Calculated properties

DFT (r2SCAN) run on SrPt(SO4)2 [C2/m] finished: distance to the convex hull = 32 meV per atom, energy of cohesion = 4.68 eV atom⁻¹, volumetric mass density = 4.54 g cm⁻³, formation energy per atom including spin-orbit coupling = -1.670 eV atom⁻¹
r2SCAN+rVV10 run on CaSn2Cl6 [P21/c] finished: distance to the convex hull = 22 meV per atom, energy of cohesion = 3.62 eV atom⁻¹, volumetric mass density = 3.36 g cm⁻³, formation energy per atom including spin-orbit coupling = -1.720 eV atom⁻¹
DFT (r2SCAN) run on tetragonal Tl₂Ra₂Cu₂HgO₈ [I4mm] finished: distance to the convex hull = 44 meV per atom, energy of cohesion = 3.79 eV atom⁻¹, volumetric mass density = 9.66 g cm⁻³, formation energy per atom including spin-orbit coupling = -1.240 eV atom⁻¹
r2SCAN+rVV10 run on C12H14AgF6N6P [C2/c] finished: distance to the convex hull = 222 meV per atom, energy of cohesion = 4.68 eV atom⁻¹, volumetric mass density = 2.21 g cm⁻³
r2SCAN+rVV10 run on orthorhombic SrSnO₂ [Pmmn] finished: distance to the convex hull = 187 meV per atom, energy of cohesion = 4.97 eV atom⁻¹, volumetric mass density = 4.82 g cm⁻³, formation energy per atom including spin-orbit coupling = -2.187 eV atom⁻¹
DFT (r2SCAN) run on monoclinic MgAt₂O₆ [P2₁] finished: distance to the convex hull = 0.0 meV per atom, volumetric mass density = 7.05 g cm⁻³, formation energy per atom including spin-orbit coupling = -0.866 eV atom⁻¹
r2SCAN+U run on CuFeF6 [Fm-3m] finished: distance to the convex hull = 19 meV per atom, volumetric mass density = 3.57 g cm⁻³
r2SCAN+rVV10 run on monoclinic C₆H₇NO₃S [P2₁/c] finished: distance to the convex hull = 181 meV per atom, energy of cohesion = 4.80 eV atom⁻¹, volumetric mass density = 1.74 g cm⁻³
r2SCAN+rVV10 run on KTlSe3 [Cmc21] finished: distance to the convex hull = 22 meV per atom, energy of cohesion = 2.90 eV atom⁻¹, volumetric mass density = 5.48 g cm⁻³, formation energy per atom including spin-orbit coupling = -0.597 eV atom⁻¹
r2SCAN+rVV10 run on orthorhombic TaRhS₄ [Pmn2₁] finished: distance to the convex hull = 0.0 meV per atom, energy of cohesion = 5.36 eV atom⁻¹, volumetric mass density = 5.91 g cm⁻³, formation energy per atom including spin-orbit coupling = -0.943 eV atom⁻¹
DFT (r2SCAN) run on monoclinic Na₂Li₂PbO₄ [C2/m] finished: distance to the convex hull = 28 meV per atom, energy of cohesion = 3.79 eV atom⁻¹, volumetric mass density = 4.87 g cm⁻³, formation energy per atom including spin-orbit coupling = -1.603 eV atom⁻¹
r2SCAN+rVV10 run on orthorhombic RbGdMnS₃ [Cmcm] finished: distance to the convex hull = 12 meV per atom, energy of cohesion = 4.75 eV atom⁻¹, volumetric mass density = 4.17 g cm⁻³